First-principles data

crystal & space group & method & result \\
\hline
1T'-TaTe2 & C2/m & DFT (PBE) & conventional cell volume 503.8 Å³; number of atoms in the cell 18 \\
BaSn$_{7}$S$_{8}$ & R3 & r2SCAN+rVV10 & conventional cell volume (hexagonal axes) 1297 Å³; number of atoms in the cell 48 \\
Sc3RbCu2O6 & C2/m & HSE06 hybrid DFT & conventional cell volume (24 atoms) 339.8 Å³; volume per atom 14.16 Å³ \\
TaNbC & P31m & optB86b-vdW & conventional cell volume (9 atoms) 125.6 Å³; volume per atom 13.96 Å³ \\
In$_{2}$TeSeH$_{2}$ & P$\bar{6}$m2 & DFT (PBEsol) & conventional cell volume 105.1 Å³; number of formula units Z 1; volume per atom 17.51 Å³ \\
CdMg$_{2}$Cu$_{2}$ & I4/mmm & r2SCAN meta-GGA & conventional cell volume (Z = 2) 182.4 Å³ \\
RbHfF5 & Cmce & r2SCAN meta-GGA & conventional cell volume (Z = 8) 832.2 Å³; volume per atom 14.86 Å³ \\
Am$_{2}$O$_{2}$S & P$\bar{3}$m1 & r2SCAN meta-GGA & conventional cell volume (Z = 1) 89.25 Å³ \\